DFT results

TiNiSi (F-43m) / r2SCAN / energy of formation: -0.8 eV per atom